cubic IrMgNbRh (F4̄3m, cubic) by r²SCAN → distance between the nearest magnesium and iridium atoms 2.72 Å, distance between the nearest magnesium and rhodium atoms 2.72 Å, distance between the nearest niobium and rhodium atoms 2.72 Å
orthorhombic CsLiS₃U (Cmcm, orthorhombic) by r2SCAN+rVV10 → distance between the nearest lithium and sulfur atoms 2.40 Å, distance between the nearest uranium and sulfur atoms 2.72 Å, distance between the nearest cesium and sulfur atoms 3.53 Å
cubic C₃Hf₄N (Pm3̄m, cubic) by r²SCAN → distance between the nearest hafnium and carbon atoms 2.31 Å, distance between the nearest hafnium and nitrogen atoms 2.31 Å
orthorhombic rubidium disulfide (Immm, orthorhombic) by r2SCAN+rVV10 → S–S nearest-neighbor distance 2.12 Å, distance between the nearest rubidium and sulfur atoms 3.32 Å
tetragonal La₂OSc₂Sn₂ (I4/mmm, tetragonal) by r²SCAN → distance between the nearest scandium and oxygen atoms 2.24 Å, distance between the nearest lanthanum and oxygen atoms 2.96 Å, distance between the nearest scandium and tin atoms 3.07 Å
rhombohedral AlGa₂Ni₄Zr (R3̄m, rhombohedral) by r²SCAN → distance between the nearest nickel and aluminum atoms 2.33 Å, distance between the nearest nickel and gallium atoms 2.38 Å, distance between the nearest zirconium and nickel atoms 2.73 Å
orthorhombic CaCe₂N₄Pu (Imma, orthorhombic) by r²SCAN → distance between the nearest cerium and nitrogen atoms 2.43 Å, distance between the nearest plutonium and nitrogen atoms 2.49 Å, distance between the nearest calcium and nitrogen atoms 2.57 Å
hexagonal Ge₂PdY₃Zn₃ (P6̄2m, hexagonal) by r²SCAN → distance between the nearest palladium and zinc atoms 2.67 Å, distance between the nearest zinc and germanium atoms 2.72 Å, distance between the nearest yttrium and palladium atoms 2.88 Å